Calculated properties

Task: estimate the SevenNet-l3i5 (machine-learned potential) result for a neutral Na-on-Li antisite in Rb2NaLiTe2 (P-4m2) (24-atom cell, from the pure elements).
Answer: defect formation energy 0.08 eV

Task: estimate the vdW-DF2 result for a neutral missing tellurium atom (v_Te) (site 5 of 6) in BiSb2GaTe6 (Cm) (30-atom simulation cell, with respect to the elemental phases) (remark: doubtful: it includes the strain energy of another functional's geometry).
Answer: defect formation energy 0.75 eV

Q: What does MACE-MPA-0 (machine-learned potential) give for a neutral missing oxygen atom (v_O) (next to 1 Ir) in K2IrO4 (C2/m) (28-atom simulation cell, with respect to the elemental phases)?
A: The defect formation energy is 1.81 eV.

Q: What does r2SCAN give for a neutral Te vacancy (site 1 of 2) in TiPt4Se8Te2 (P3m1) (45-atom cell, from the pure elements) (remark: doubtful: it includes the strain energy of another functional's geometry)?
A: The defect formation energy is 1.25 eV.

Task: estimate the MACE-MPA-0 (machine-learned potential) result for the neutral boron interstitial (B_i) in Sc6ZnIn (P4/mmm) (32-atom simulation cell, with respect to the elemental phases) (remark: doubtful: the cell, or its vacuum, may be too small for this result).
Answer: defect formation energy -0.04 eV

Q: What does r2SCAN give for a neutral missing iridium atom (v_Ir) in Ir3Si2 (P-3m1) (1a position, fractional coordinates 0, 0, 0, iridium-rich environment)?
A: The defect formation energy is 2.10 eV.

Q: What does HSE06 give for neutral zinc on the aluminum site (Zn_Al) in CaZnAl (C2/m) (36-atom simulation cell, with respect to the elemental phases) (remark: doubtful: it includes the strain energy of another functional's geometry)?
A: The defect formation energy is 0.08 eV.

Task: estimate the r2SCAN result for a neutral missing silicon atom (v_Si) in Ti2GeSi3 (Pmmn) (2b position, fractional coordinates (0.25, 0.75, 0.69), silicon-rich conditions).
Answer: defect formation energy 0.35 eV

Task: estimate the PBEsol result for neutral scandium on the calcium site (Sc_Ca) in CaScSb (P4/nmm) (24-atom simulation cell, with respect to the elemental phases).
Answer: defect formation energy 0.32 eV

Task: estimate the r2SCAN result for a neutral Mg-on-Zn antisite (site 2 of 3) in MgCd2Zn3S6 (P3m1) (48-atom cell, from the pure elements).
Answer: defect formation energy -1.35 eV

Task: estimate the r2SCAN result for a neutral Pt vacancy in SrPt4Ge12 (Im-3) (Pt-rich) (remark: ends as Ge on Pt's site beside a vacancy of Ge).
Answer: defect formation energy 2.44 eV

Task: estimate the LDA result for a neutral missing arsenic atom (v_As) in SrAs (Immm) (supercell of 32 atoms, under strontium-rich conditions) (remark: doubtful: it includes the strain energy of another functional's geometry).
Answer: defect formation energy -0.31 eV

Task: estimate the PET-OMAD-S+D3(BJ) (machine-learned potential) result for a neutral missing sulfur atom (v_S) (site 5 of 5) in Zr2Sn2S7Se (Pm) (24-atom simulation cell, with respect to the elemental phases).
Answer: defect formation energy 1.91 eV

Q: What does LDA give for a neutral Au vacancy in Ba2AuInO4 (P4/mmm) (32-atom cell, from the pure elements) (remark: doubtful: it includes the strain energy of another functional's geometry)?
A: The defect formation energy is 1.83 eV.

Task: estimate the r2SCAN result for a neutral missing palladium atom (v_Pd) in CsCl-type PdCu (Pd-rich growth conditions).
Answer: defect formation energy 1.35 eV

Q: What does BLYP give for a neutral Bi interstitial in RbKSn2Bi2 (P3m1) (24-atom cell, from the pure elements)?
A: The defect formation energy is 1.48 eV.

Task: estimate the PET-OMAD-S+D3(BJ) (machine-learned potential) result for the neutral vacancy (v_S) (site 1 of 4) in elemental sulfur (S) (P212121) (32-atom simulation cell, with respect to the elemental phases).
Answer: defect formation energy 0.26 eV

Task: estimate the r2SCAN result for a neutral missing silver atom (v_Ag) in Na4AgAsSe (Imma) (Ag-rich growth conditions).
Answer: defect formation energy 0.96 eV

Task: estimate the rVV10 result for a neutral missing selenium atom (v_Se) (next to 3 Cr) in NbCr2Se6 (C2/m) (27-atom simulation cell, with respect to the elemental phases).
Answer: defect formation energy 1.49 eV

Task: estimate the r²SCAN+rVV10 result for a neutral missing cadmium atom (v_Cd) in Cd4Te3Se (Pmm2) (1a position, fractional coordinates 0, 0, 0, cadmium-rich environment).
Answer: defect formation energy 2.77 eV

Task: estimate the r2SCAN result for the neutral hydrogen interstitial (H_i) in Mg14CrGa (P-6m2) (32-atom simulation cell, with respect to the elemental phases) (remark: doubtful: it includes the strain energy of another functional's geometry).
Answer: defect formation energy 0.11 eV

Q: What does HSE06 give for a neutral native rubidium interstitial (Rb_i) in Rb3PtH5 (P4/mbm) (36-atom simulation cell, with respect to the elemental phases) (remark: doubtful: it includes the strain energy of another functional's geometry)?
A: The defect formation energy is 2.10 eV.

Task: estimate the PBEsol result for a neutral missing silicon atom (v_Si) (site 1 of 3) in Ge3Si3C2 (Pmm2) (32-atom simulation cell, with respect to the elemental phases).
Answer: defect formation energy -0.04 eV

Q: What does r2SCAN give for a neutral missing oxygen atom (v_O) in cobalt(II) tellurite (CoTeO3) (Pnma) (O-rich growth conditions)?
A: The defect formation energy is 3.19 eV.

Q: What does PBEsol give for neutral copper on the aluminum site (Cu_Al) (next to 6 Al, 3 Cu and 3 Ni) in NiCuAl3 (P3m1) (30-atom simulation cell, with respect to the elemental phases)?
A: The defect formation energy is 0.62 eV.

Task: estimate the r²SCAN+rVV10 result for a neutral missing antimony atom (v_Sb) in hexagonal antiperovskite Ba3SbN (Sb-rich growth conditions).
Answer: defect formation energy 4.32 eV

Q: What does PBEsol give for neutral tungsten on the cobalt site (W_Co) (next to 4 Al, 4 Co and 4 W) in TiWCo3Al3 (P-4m2) (32-atom simulation cell, with respect to the elemental phases) (remark: doubtful)?
A: The defect formation energy is 0.39 eV.

Task: estimate the r2SCAN result for a neutral missing sulfur atom (v_S) in ellisite (Tl3AsS3) (S-rich growth conditions).
Answer: defect formation energy 1.68 eV

Q: What does MS0 give for a neutral missing bismuth atom (v_Bi) in CsNa2Bi (Pmmn) (32-atom simulation cell, with respect to the elemental phases) (remark: doubtful: it includes the strain energy of another functional's geometry)?
A: The defect formation energy is 2.45 eV.

Q: What does r²SCAN+rVV10 give for a neutral missing nickel atom (v_Ni) in TiCo2Ni (P4/mmm) (32-atom simulation cell, with respect to the elemental phases) (remark: doubtful: it includes the strain energy of another functional's geometry)?
A: The defect formation energy is 2.19 eV.

Task: estimate the PBEsol result for a neutral missing indium atom (v_In) in Ba5Pt2In (Fmmm) (32-atom simulation cell, with respect to the elemental phases).
Answer: defect formation energy 1.23 eV

Q: What does r²SCAN+rVV10 give for a neutral missing cesium atom (v_Cs) in Cs2MgI4 (I4/mmm) (35-atom simulation cell, with respect to the elemental phases) (remark: doubtful: it includes the strain energy of another functional's geometry)?
A: The defect formation energy is 4.89 eV.